| crystal | symmetry | functional | remark | result |
|---|---|---|---|---|
| In5Al2P5Sb2 | R3m | PET-OMat-S (machine-learned potential) | - | cell volume (hexagonal axes) 1148 Å³; number of formula units Z 3 |
| FeNiB2 | Pmn21 | MACE-MPA-0 (machine-learned potential) | doubtful: it relaxed to a cell whose proportions differ from the given one's by over 8% | conventional cell volume 63.29 Å³; number of atoms in the cell 8; volume per atom 7.912 Å³ |
| Al4Ga3Sb5As2 | R3m | DFT (PBEsol) | - | unit-cell volume (hexagonal axes, Z = 3) 1150 Å³; volume per atom 27.37 Å³ |
| Ga4Al2BP7 | R3m | GFN1-xTB (tight binding) | - | cell volume (hexagonal axes) 868.8 Å³; number of atoms in the cell 42 |
| Cd4Mg2Zn2Se3Te5 | Pm | PET-OMat-S (machine-learned potential) | - | conventional cell volume 504.6 Å³; number of formula units Z 1 |
| orthorhombic CoP | - | DFT (PBEsol) | - | unit cell volume 88.49 Å³; number of formula units Z 4 |
| orthorhombic Cu2ZnSiS4 | - | MACE-MPA-0 (machine-learned potential) | - | unit cell volume (16 atoms) 295.9 Å³ |
| NaBiTe2 | P4/mmm | DFT (LDA) | - | unit-cell volume (4 atoms) 121.5 Å³ |
| CaCu5-type LaNi5 | P6/mmm | PET-OMat-S (machine-learned potential) | - | unit cell volume (Z = 1) 85.21 Å³ |
| ZnY2GeN4 | I-42m | DFT (PBEsol) | - | conventional cell volume (16 atoms) 232.4 Å³ |
| CH4N2Se | P4/nmm | SevenNet-0+D3(BJ) (machine-learned potential) | doubtful: it relaxed to a cell whose proportions differ from the given one's by over 8% | volume of the unit cell 176.7 Å³; number of formula units Z 2 |
| IrTe2 | C2/m | PW91 | - | volume of the conventional unit cell 449.8 Å³; number of atoms in the cell 18 |
| ZrAu2Al | Fm-3m | DFT (PBEsol) | - | volume of the conventional unit cell 283.4 Å³; number of atoms in the cell 16; volume per atom 17.71 Å³ |
| Sr3NiO | Pm-3m | DFT (PBEsol) | - | unit cell volume (5 atoms) 124.9 Å³ |
| Ba8BiSb3Br4 | R-3m | r²SCAN+rVV10 | - | unit cell volume (hexagonal axes, Z = 3) 2004 Å³ |
| ordered AgInSe1.5S0.5 | Pc | DFT (r2SCAN) | - | conventional cell volume (16 atoms) 434.8 Å³ |
| IrCoAl2 | P4/mmm | CHGNet 0.3.0 (machine-learned potential) | - | unit cell volume (4 atoms) 50.91 Å³; volume per atom 12.73 Å³ |
| Tl2PdI4Br2 | P21/c | r²SCAN+rVV10 | - | unit cell volume (Z = 2) 616.0 Å³; volume per atom 34.22 Å³ |
| MnRu | Pmma | PET-OMat-S (machine-learned potential) | - | volume of the unit cell (Z = 2) 49.33 Å³; volume per atom 12.33 Å³ |
| CeYSc2O6 | Pmn21 | r²SCAN+U | - | cell volume V 254.0 Å³; number of atoms in the cell 20 |
| CaAuP | P63/mmc | DFT (r2SCAN) | - | unit cell volume (6 atoms) 124.5 Å³; volume per atom 20.75 Å³ |
| SnPbGe2Si16 | Pm | PET-OMat-S (machine-learned potential) | - | unit cell volume (Z = 1) 444.8 Å³ |
| Mg3Sc6Hf2Te16 | C2/m | r²SCAN+rVV10 | - | volume of the conventional unit cell 1585 Å³; number of formula units Z 2 |
| Co2ZnAl4 | C2/m | DFT (r2SCAN) | - | unit cell volume (14 atoms) 193.3 Å³; volume per atom 13.81 Å³ |
| Na3SI | R3m | DFT (PBE) | - | unit cell volume (hexagonal axes) 454.8 Å³; number of atoms in the cell 15 |
| Mg6SeS5 | P-62m | DFT (LDA) | - | unit cell volume 212.8 Å³; number of atoms in the cell 12; volume per atom 17.73 Å³ |
| Ca4MgTeSe4 | I4/m | r²SCAN+rVV10 | - | unit cell volume 518.8 Å³; number of atoms in the cell 20; volume per atom 25.94 Å³ |
| LiMoO2(AsO4) | P21 | DFT (r2SCAN) | - | volume of the conventional unit cell 453.2 Å³; number of atoms in the cell 36; volume per atom 12.59 Å³ |
| Ni3Al4 | C2/m | DFT (PBEsol) | - | unit cell volume (14 atoms) 196.1 Å³; volume per atom 14.01 Å³ |
| Li2BaNb2O7 | I4/mmm | DFT (PBEsol) | - | conventional cell volume (24 atoms) 285.1 Å³ |
| Pd3Au3Cu3InSn2 | P-1 | DFT (PBEsol) | - | volume of the unit cell 190.2 Å³; number of atoms in the cell 12 |
| BaIrAs2 | R-3m | hybrid DFT (HSE06) | - | cell volume V (hexagonal axes) 268.3 Å³; number of formula units Z 3 |